Crystal, Space group, Case, Functional, Remark, Result, observed
La2AgZn3Ga4, P-4m2, -, r2SCAN, -, convex hull distance ΔE_hull 28 meV/atom; cohesion energy 3.19 eV per atom; density of states at the Fermi level 0.34 per eV per atom; bare Sommerfeld coefficient 8.0 mJ/(mol K²); density ρ 7.18 g/cc, -
SrLaZnGa, F-43m, -, r2SCAN, -, convex hull distance ΔE_hull 75 meV/atom; cohesion energy 2.90 eV per atom; density of states at the Fermi level 0.45 per eV per atom; bare Sommerfeld coefficient 4.24 mJ/(mol K²); density ρ 5.40 g/cc, -
Ti2PdPtZn4, P-4m2, -, r2SCAN, -, convex hull distance ΔE_hull 44 meV/atom; cohesion energy 3.64 eV per atom; density of states at the Fermi level 0.44 per eV per atom; bare Sommerfeld coefficient 8.40 mJ/(mol K²); density ρ 9.42 g/cc; E_form (SOC) -0.505 eV per atom, -
La2Au6Ga3, R-3c, -, r2SCAN, -, convex hull distance ΔE_hull 6 meV/atom; cohesion energy 4.03 eV per atom; density of states at the Fermi level 0.51 per eV per atom; bare Sommerfeld coefficient 13.2 mJ/(mol K²); density ρ 12.37 g/cc; E_form (SOC) -0.696 eV per atom, -
Ca2Pt4Ge3, Cmce, -, r2SCAN, -, convex hull distance ΔE_hull 49 meV/atom; cohesion energy 5.11 eV per atom; density of states at the Fermi level 0.44 per eV per atom; bare Sommerfeld coefficient 9.27 mJ/(mol K²); density ρ 11.11 g/cc; E_form (SOC) -0.800 eV per atom, -
VAgAu2, P4/mmm, -, r2SCAN, -, convex hull distance ΔE_hull 1 meV/atom; cohesion energy 3.72 eV per atom; density of states at the Fermi level 0.41 per eV per atom; bare Sommerfeld coefficient 3.88 mJ/(mol K²); density ρ 13.71 g/cc; E_form (SOC) -0.142 eV per atom, -
heideite (FeTi2S4), -, -, r2SCAN, -, convex hull distance ΔE_hull 2 meV/atom; cohesion energy 5.02 eV per atom; density of states at the Fermi level 0.39 per eV per atom; bare Sommerfeld coefficient 6.44 mJ/(mol K²); density ρ 3.92 g/cc, density 3.95 g/cm³ (heideite)
HfTiMoPt, P4mm, -, PBEsol+DMFT, -, Sommerfeld parameter γ 6.800 mJ/(mol K²), -
Cu2OSe, Cc, -, PBEsol+DMFT, -, Sommerfeld parameter γ 3.028 mJ/(mol K²), -
hexagonal Mo5Si3, -, -, r2SCAN, -, convex hull distance ΔE_hull 101 meV/atom; cohesion energy 5.57 eV per atom; density of states at the Fermi level 0.83 per eV per atom; bare Sommerfeld coefficient 15.76 mJ/(mol K²); density ρ 8.13 g/cc, "density 8.17 g/cm³ (hexagonal, stabilized by carbon)"
Ag3FeF7, Cmmm, -, r²SCAN+U, -, convex hull distance ΔE_hull 2 meV/atom; density of states at the Fermi level 0.31 per eV per atom; bare Sommerfeld coefficient 7.9 mJ/(mol K²); density ρ 5.47 g/cc, -
Ta6CoAl2, P-62m, -, r2SCAN, -, convex hull distance ΔE_hull 62 meV/atom; cohesion energy 6.83 eV per atom; density of states at the Fermi level 0.48 per eV per atom; bare Sommerfeld coefficient 10.08 mJ/(mol K²); density ρ 13.31 g/cc; E_form (SOC) -0.216 eV per atom, -
amorphous Fe64B22Si14, -, -, r2SCAN, a learned potential made the glass, vibrational entropy (300 K) 2.80 k_B per atom; zero-point energy 53.6 meV/atom, -
CaPd2Zn10, Fmmm, -, r2SCAN, -, convex hull distance ΔE_hull 64 meV/atom; cohesion energy 2.21 eV per atom; density of states at the Fermi level 0.35 per eV per atom; bare Sommerfeld coefficient 10.8 mJ/(mol K²); density ρ 7.36 g/cc, -
PtCo3Pd, Imm2, -, PBEsol+DMFT, -, Sommerfeld parameter γ 112.80 mJ/(mol K²), -
Sc5Co4Ru, P4/mmm, -, r2SCAN, -, convex hull distance ΔE_hull 3 meV/atom; cohesion energy 4.89 eV per atom; density of states at the Fermi level 0.32 per eV per atom; bare Sommerfeld coefficient 7.6 mJ/(mol K²); density ρ 5.94 g/cc, -
Hf2VCN2, Cm, on the lattice of Nb2VCN2, PBEsol+DMFT, -, Sommerfeld parameter γ 13.716 mJ/(mol K²), -
SrP3, C2/m, -, r2SCAN, -, phonon entropy S_ph(50 K) 10.8 J/(mol K); phonon entropy S_ph(100 K) 35.2 J/(mol K); phonon entropy S_ph(200 K) 79.2 J/(mol K); phonon entropy S_ph(298 K) 112.4 J/(mol K); phonon entropy S_ph(600 K) 177.2 J/(mol K); phonon entropy S_ph(1000 K) 227.2 J/(mol K), -
Ti3Co2, P4/mmm, -, PBEsol+DMFT, -, Sommerfeld parameter γ 28.930 mJ/(mol K²), -
La2MnGe3, Fmmm, -, r2SCAN, -, convex hull distance ΔE_hull 58 meV/atom; cohesion energy 4.52 eV per atom; density of states at the Fermi level 0.44 per eV per atom; bare Sommerfeld coefficient 6.18 mJ/(mol K²); density ρ 6.49 g/cc, -
Mg14CoVO16, Pmmm, -, r²SCAN+U, -, "C_V,m at 50 K 19 J/(mol K); C_V,m at 100 K 141 J/(mol K); C_V,m at 200 K 438 J/(mol K); C_V,m at 298 K 595 J/(mol K); C_V,m at 600 K 739 J/(mol K); C_V,m at 1000 K 774 J/(mol K)", -
cubic BaSnO3, -, -, "r²SCAN, harmonic", -, "high-to-low edge ratio of the lowest-lying vibrational band gap at the r2SCAN level (1 if no gap opens) 1.12; zero-point energy (ZPE) calculated with r2SCAN 54.2 meV/atom; vib. entropy (298 K, r2SCAN) 120.0 J/(mol K); r2SCAN octahedral tilt mode frequency (negative if imaginary) 77 cm⁻¹", -
Rb2Nb3Cl9, C2/m, -, r²SCAN+rVV10, -, phonon entropy S_ph(50 K) 67 J/(mol K); phonon entropy S_ph(100 K) 174 J/(mol K); phonon entropy S_ph(200 K) 351 J/(mol K); phonon entropy S_ph(298 K) 476 J/(mol K); phonon entropy S_ph(600 K) 710 J/(mol K); phonon entropy S_ph(1000 K) 886 J/(mol K), -
Fe12O13, P1, -, r²SCAN+U, -, "C_V,m at 50 K 62 J/(mol K); C_V,m at 100 K 215 J/(mol K); C_V,m at 200 K 425 J/(mol K); C_V,m at 298 K 515 J/(mol K); C_V,m at 600 K 592 J/(mol K); C_V,m at 1000 K 612 J/(mol K)", -